First-principles data

With PBEsol-1/2, we obtain for vacancy-ordered double perovskite cesium hexaiodostannate(IV) (on the r2SCAN+rVV10 structure) a calculated least direct gap of 0.83 eV. With DFT-r2SCAN, we obtain for PbLuH in P-6m2, No. 187 a field gradient Vzz (Lu) of 16.5 ×10²¹ V/m², a field gradient's asymmetry (Lu) of 0.00, a quadrupole coupling size (Lu) of 1391 MHz, a highest NQR line (Lu) of 298 MHz, a field gradient Vzz (Pb) of -72.6 ×10²¹ V/m² and a field gradient's asymmetry (Pb) of 0.00. With DFT-r2SCAN, we obtain for the (20-1) surface of NiTi4S8 in C2/m (ending in half a plane of Ni over 4 S) a moment within spheres of topmost atoms (Ni) of 0.02 μB. With DFT-r2SCAN, we obtain for Ru6Zr5Y in Cmmm, No. 65 an absorption of a small sphere in water (400 to 700 nm) of 11 μm²/μm³ and an absorption of a small sphere in water (700 to 1350 nm) of 4.5 μm²/μm³. With DFT-r2SCAN, we obtain for Re4PbO12 in Im-3m, No. 229 a resistivity at 300 K of 7.7 μΩ cm. Calculations on barium tellurite in R-3, No. 148 with DFT-HSE06 yield a formation energy of -1.88 eV per atom. With DFT-HSE06, we obtain for LiInSe2 in P-4m2 a volume of 26.1 Å³ per atom. With DFT-HSE06, we obtain for AuRaSF in P4/nmm, No. 129 a calculated band gap of 1.26 eV. With DFT-HSE06, we obtain for a ZnTm2S4(100) slab in Pnma, No. 62 (Tm-terminated, with 2 S beneath, from the bulk band edges) (remark: 4f levels left out) a surface ionization energy of 7.21 eV. With AM05, we obtain for Ta13Mo3 in Amm2 a density of states within about 0.4 eV of the Fermi level of 1.127 states/eV per atom. With r²SCAN+D3(BJ)-ATM, we obtain for the neutral tin self-interstitial (Sn_i) in SnIn2ZnO6 in R3, No. 146 (40-atom cell, from the pure elements) a formation energy of 6.31 eV. Calculations on the Sn0.125Si0.875–Ge0.96875Si0.03125 heterointerface grown on Ge(001) with HSE06+SOC yield an electron barrier from the first layer into the second of 0.480 eV and a calculated second layer's gap of 0.733 eV. With r²SCAN shifted to the HSE06 gap, we obtain for SnHo3Na3S8 in R-3m, No. 166 (remark: 4f levels left out) a calculated onset above band gap of 0.18 eV, an onset of direct absorption at 10 per μm of 3.44 eV, a direct absorption at 589 nm of 1.5 per μm and an efficiency of an ideal solar cell 0.5 μm thick by direct absorption of 21.5 %. Calculations on Sn2Zn2Sb3P in C2, No. 5 with r²SCAN+rVV10 yield a mean on site force constant (Zn) of 96 N/m, a mean on site force constant (Sn) of 149 N/m, a mean on site force constant (Sb) of 137 N/m and a mean on site force constant (P) of 156 N/m. With DFT-r2SCAN, we obtain for W2CuTbO8 in P-1, No. 2 (remark: 4f levels left out) an energy above hull of 22 meV/atom, a density of 8.05 g/cm³ and a formation energy with spin-orbit coupling of -2.443 eV/atom. With DFT-r2SCAN, we obtain for Ni13Co3 in Amm2, No. 38 a volume of 10.6 Å³ per atom. With DFT-r2SCAN, we obtain for MnTiSb in P4/nmm, No. 129 a calculated band gap with spin-orbit coupling of 0.00 eV. With DFT-r2SCAN, we obtain for Ga6Rh4Sr in P-6m2, No. 187 a states at the Fermi level per eV per atom of its element (Sr 4d) of 0.38, a states at the Fermi level per eV per atom of its element (Rh 4d) of 0.50, a states at the Fermi level per eV per atom of its element (Ga 4s) of 0.065 and a states at the Fermi level per eV per atom of its element (Ga 4p) of 0.34. With DFT-r2SCAN, we obtain for FeMgO4 in Cmcm, No. 63 a density of 3.35 g/cm³, an energy above competing phases of 143 meV/atom and a cohesive energy of 4.52 eV/atom. Calculations on TlLiRbCl3 in P21/m, No. 11 with r²SCAN+rVV10 yield a calculated least direct gap with spin-orbit coupling of 3.99 eV. With DFT-HSE06, we obtain for WAl2O6 in P-31m, No. 162 a calculated band gap of 3.80 eV. With DFT-PBEsol, we obtain for Al2Ru2Ce2C in C2/m, No. 12 (-1% uniaxial strain along [100]) a lattice constant a of 10.66 Å, a lattice constant b of 4.261 Å, a lattice constant c of 7.064 Å, a density of 7.165 g/cm³, a mean distance to the nearest neighbour of 2.275 Å and a shortest distance from Al to its first shell of neighbours of 2.459 Å. Calculations on Sr2SnGeP4 in I-4 with DFT-r2SCAN yield a formation energy of -0.65 eV per atom. With DFT-r2SCAN, we obtain for SnPtSe in P213, No. 198 a rms displacement along one axis at 298 K (Pt) of 0.065 Å, a rms displacement along one axis at 298 K (Sn) of 0.072 Å and a rms displacement along one axis at 298 K (Se) of 0.070 Å. Calculations on ZnSmPO in R-3m, No. 166 with Boltzmann equation in r²SCAN yield a share of the lattice thermal conductivity that is tunnelling between modes at 300 K by the Boltzmann equation in r2SCAN of 1.59 %, a ratio of the best direction's lattice thermal conductivity to the worst's at 300 K by the Boltzmann equation in r2SCAN of 1.85, a lattice thermal conductivity in r2SCAN at 300 K in the worst direction of 5.82 W/(m K), a mean width of the phonons, as a share of their frequency, at 300 K by the Boltzmann equation in r2SCAN of 1.78 % and a mean lattice thermal conductivity at 300 K by the Boltzmann equation in r2SCAN of 9.12 W/(m K). Calculations on bismuth telluride chloride in P63mc, No. 186 with r²SCAN and r²SCAN+rVV10 yield an electronic permittivity of 8.31, an ionic permittivity of 15.8, a refractive index of 2.88, a birefringence of 0.811, a reflectance below the gap of 0.235 and an electronic polarisability of 16.8 Å³ per formula unit. Calculations on InGaP2(100) [zincblende (110)]/InP(110) with r²SCAN+rVV10 yield a work of separation of 1.78 J/m², a shortest distance across of 2.38 Å and an interface dipole of 0.23 eV. Calculations on BaSr4Nb5O15 in P4/mmm with DFT-r2SCAN (remark: metallic, and in good metals electrons carry most of the heat) yield a bulk over shear modulus of 2.05, a longitudinal sound speed of 7.24 km/s, a transverse sound speed of 3.94 km/s, a mean sound speed of 4.39 km/s, a Debye temperature of 552 K and a minimum lattice thermal conductivity of 1.5 W/(m K). With r²SCAN+rVV10, we obtain for C5H17N2NaO11P2 in P-1 a mean Bader basin volume (Na) of 8.6 Å³, a mean Bader basin volume (C) of 8.6 Å³, a mean Bader basin volume (P) of 3.5 Å³, a mean Bader basin volume (O) of 17.6 Å³, a mean Bader basin volume (N) of 13.3 Å³ and a mean Bader basin volume (H) of 2.8 Å³. Calculations on Pt2FrS3 in R-3m, No. 166 with r²SCAN+rVV10 yield an energy above hull of 0.0 meV/atom, a density of 7.59 g/cm³ and a formation energy with spin-orbit coupling of -0.788 eV/atom. With DFT-r2SCAN, we obtain for Pu5YP6 in C2/m, No. 12 a mean Bader basin volume (Y) of 15.3 Å³, a mean Bader basin volume (Pu) of 20.7 Å³ and a mean Bader basin volume (P) of 27.0 Å³. With r²SCAN+rVV10, we obtain for the 99Ru Mössbauer spectrum of Ag3Ru(NH3)6(CN)6·2H2O in P-1 an isomer shift against Ru metal (Ru) of -0.39 mm/s, a quadrupole coupling (Ru) of 1.57 mm/s, a field gradient Vzz (Ru) of 20.3 ×10²¹ V/m² and a field gradient's asymmetry (Ru) of 0.86.